Simulation summary

formula & space group & functional & result \\
\hline
Ag$_{2}$VO$_{2}$(PO$_{4}$) & C2/m & r²SCAN & n(Ag 4d) per atom summed over filled states 9.9; normalized first moment of the occupied Ag 4d projected density of states about the VBM -1.41 eV; n(V 3d) per atom summed over filled states 2.9; normalized first moment of the occupied V 3d projected density of states about the VBM -4.05 eV; n(P 3p) per atom summed over filled states 1.0; normalized first moment of the occupied P 3p projected density of states about the VBM -6.01 eV \\
W2MoTe4Se2 & P3m1 & r²SCAN+rVV10 & n(Te 5p) per atom summed over filled states 4.1; normalized first moment of the occupied Te 5p projected density of states about the VBM -3.23 eV; n(Se 4p) per atom summed over filled states 4.3; normalized first moment of the occupied Se 4p projected density of states about the VBM -3.97 eV \\
Ba$_{2}$Pd$_{3}$InGa$_{4}$ & P$\bar{4}$m2 & r²SCAN & n(Ba 5p) per atom summed over filled states 5.9; normalized first moment of the occupied Ba 5p projected density of states about E$_{F}$ -13.40 eV; n(Pd 4d) per atom summed over filled states 9.4; normalized first moment of the occupied Pd 4d projected density of states about E$_{F}$ -3.09 eV; n(In 5s) per atom summed over filled states 1.1; normalized first moment of the occupied In 5s projected density of states about E$_{F}$ -5.93 eV \\
Y$_{4}$Ag$_{2}$GaAl & R$\bar{3}$m & r²SCAN & n(Ga 4p) per atom summed over filled states 2.7; normalized first moment of the occupied Ga 4p projected density of states about E$_{F}$ -1.71 eV; n(Al 3p) per atom summed over filled states 2.7; normalized first moment of the occupied Al 3p projected density of states about E$_{F}$ -1.77 eV \\
ZnV$_{3}$(P$_{2}$O$_{7}$)$_{2}$ & P2$_{1}$/c & r²SCAN+U & n(O 2p) per atom summed over filled states 4.9; normalized first moment of the occupied O 2p projected density of states about the VBM -5.94 eV \\
PbZnTi$_{2}$O$_{6}$ & C2/c & r²SCAN & n(Ti 3d) per atom summed over filled states 2.0; normalized first moment of the occupied Ti 3d projected density of states about the VBM -3.36 eV; n(O 2p) per atom summed over filled states 5.0; normalized first moment of the occupied O 2p projected density of states about the VBM -2.73 eV \\
YRu$_{2}$Zn$_{2}$B & P4/mmm & r²SCAN & n(Y 4d) per atom summed over filled states 2.1; normalized first moment of the occupied Y 4d projected density of states about E$_{F}$ -2.44 eV; n(Ru 4d) per atom summed over filled states 7.6; normalized first moment of the occupied Ru 4d projected density of states about E$_{F}$ -2.30 eV; n(Zn 3d) per atom summed over filled states 9.9; normalized first moment of the occupied Zn 3d projected density of states about E$_{F}$ -7.06 eV \\
Hf2ON2 & P1 & r²SCAN & n(Hf 5d) per atom summed over filled states 1.9; normalized first moment of the occupied Hf 5d projected density of states about the VBM -3.38 eV; n(O 2p) per atom summed over filled states 5.0; normalized first moment of the occupied O 2p projected density of states about the VBM -4.12 eV; n(N 2p) per atom summed over filled states 4.2; normalized first moment of the occupied N 2p projected density of states about the VBM -2.22 eV \\
ScTiCu$_{4}$GaAl & P4/mmm & r²SCAN & n(Ga 4s) per atom summed over filled states 1.3; normalized first moment of the occupied Ga 4s projected density of states about E$_{F}$ -7.24 eV; n(Ga 4p) per atom summed over filled states 2.9; normalized first moment of the occupied Ga 4p projected density of states about E$_{F}$ -3.25 eV; n(Al 3p) per atom summed over filled states 2.9; normalized first moment of the occupied Al 3p projected density of states about E$_{F}$ -3.53 eV \\
Cs$_{2}$PdSeS & Imm2 & r²SCAN+rVV10 & n(Cs 5p) per atom summed over filled states 5.9; normalized first moment of the occupied Cs 5p projected density of states about the VBM -8.93 eV; n(Pd 4d) per atom summed over filled states 9.0; normalized first moment of the occupied Pd 4d projected density of states about the VBM -2.42 eV; n(Se 4p) per atom summed over filled states 4.9; normalized first moment of the occupied Se 4p projected density of states about the VBM -2.24 eV \\
Ba$_{3}$CdRuO$_{6}$ & R$\bar{3}$c & r²SCAN & n(O 2p) per atom summed over filled states 5.1; normalized first moment of the occupied O 2p projected density of states about the VBM -3.36 eV \\
Ba$_{3}$Zn$_{2}$Sn$_{3}$ & Cmcm & r²SCAN & n(Sn 5p) per atom summed over filled states 3.9; normalized first moment of the occupied Sn 5p projected density of states about E$_{F}$ -2.06 eV \\
TaPdSe$_{5}$ & Cmcm & r²SCAN+rVV10 & n(Pd 4d) per atom summed over filled states 8.8; normalized first moment of the occupied Pd 4d projected density of states about E$_{F}$ -3.71 eV; n(Ta 5d) per atom summed over filled states 3.8; n(Se 4p) per atom summed over filled states 4.3; normalized first moment of the occupied Se 4p projected density of states about E$_{F}$ -3.13 eV \\
CoPt$_{6}$Ga & P4/mmm & r²SCAN & n(Co 3d) per atom summed over filled states 7.5; normalized first moment of the occupied Co 3d projected density of states about E$_{F}$ -3.10 eV; n(Pt 5d) per atom summed over filled states 8.9; normalized first moment of the occupied Pt 5d projected density of states about E$_{F}$ -3.56 eV; n(Ga 4s) per atom summed over filled states 1.3; normalized first moment of the occupied Ga 4s projected density of states about E$_{F}$ -7.05 eV \\
Tl$_{3}$NpTi$_{2}$Te$_{6}$ & C2/m & r²SCAN+rVV10 & n(Ti 3d) per atom summed over filled states 2.7; normalized first moment of the occupied Ti 3d projected density of states about E$_{F}$ -2.07 eV; n(Te 5s) per atom summed over filled states 1.7; normalized first moment of the occupied Te 5s projected density of states about E$_{F}$ -11.49 eV; n(Te 5p) per atom summed over filled states 4.5; normalized first moment of the occupied Te 5p projected density of states about E$_{F}$ -3.01 eV \\
La$_{3}$Ni$_{8}$Rh & R$\bar{3}$m & r²SCAN & n(La 5d) per atom summed over filled states 2.5; normalized first moment of the occupied La 5d projected density of states about E$_{F}$ -2.85 eV; n(La 4f) per atom summed over filled states 0.3; normalized first moment of the occupied La 4f projected density of states about E$_{F}$ -1.92 eV; n(Ni 3d) per atom summed over filled states 8.8; normalized first moment of the occupied Ni 3d projected density of states about E$_{F}$ -1.88 eV \\